ordered Mg0.5Cd0.5SnO3 (#6) was studied in PBEsol, where its volume equals 14.1 Å^3/atom.
Within r2SCAN, Mg6Sr2Si3 (#189) is found to have a volume of 24.5 Å^3/atom.
Within PBEsol, Al4Pt3Ru (#123) is found to have a volume of 13.9 Å^3/atom.
Within r2SCAN, Cd2MgAs2 (#164) is found to have a volume of 22.3 Å^3/atom.
HfClI3 (P63mc) was studied in PET-OMAD-S+D3(BJ) (machine-learned potential), where its volume equals 38.6 Å^3/atom.
Within r2SCAN, Pt10RhIr (#139) is found to have a volume of 15.1 Å^3/atom.
Within r2SCAN+rVV10, Cu2LiK2Cl6 (#12) is found to have a volume of 24.1 Å^3/atom.
MoUK2O6 (#139) was studied in r2SCAN+U, where its volume equals 14.1 Å^3/atom.
Sn5PoTe4 (#160) was studied in r2SCAN+rVV10, where its volume equals 32.4 Å^3/atom.
Zr2HfMgN4 (#194) was studied in r2SCAN, where its volume equals 11.6 Å^3/atom.
Within r2SCAN, HfMoAl (Pnma) is found to have a volume of 17.6 Å^3/atom.
Within HSE06, Nb10Pb7 (P-31m) is found to have a volume of 20.8 Å^3/atom.
Within r2SCAN, LuGeNO2 (#74) is found to have a volume of 10.5 Å^3/atom.
Within r2SCAN, Pd3MgY2 (#164) is found to have a volume of 19.8 Å^3/atom.
Within r2SCAN+U, RbCoTeO6 (P312) is found to have a volume of 15.6 Å^3/atom.
Within r2SCAN+rVV10, Pb2Au2ScCa (#164) is found to have a volume of 23.8 Å^3/atom.
PNTe (P-1) was studied in r2SCAN+rVV10, where its volume equals 20.5 Å^3/atom.
Within PET-OMat-S (machine-learned potential), GaHf2C (#194) is found to have a volume of 16.5 Å^3/atom.
SnPtS4 (P-3m1) (at 1 GPa) was studied in SevenNet-0+D3(BJ) (machine-learned potential), where its volume equals 19.3 Å^3/atom.
Within PET-MAD-S 1.6+D3(BJ) (machine-learned potential), ZrSn2S4Se2 (C2/m) (-1.5% biaxial strain in the (001) plane) is found to have a volume of 23.6 Å^3/atom.
BiCs3Se3 (#198) was studied in r2SCAN+rVV10, where its volume equals 41.8 Å^3/atom.
ordered Mg0.2Zn0.8Se (#82) was studied in r2SCAN, where its volume equals 23.4 Å^3/atom.
Within PET-MAD-S 1.6 (machine-learned potential), BiK2CsF6 (#146) (at 3 GPa) is found to have a volume of 19.3 Å^3/atom.
Within PBEsol, YZr2Ge4 (Immm) is found to have a volume of 19.6 Å^3/atom.